Computed values

## MgFe₂O₄ (magnesium ferrite) [No. 20], element: O
r²SCAN results
formation energy of a surface O vacancy: 3.40 eV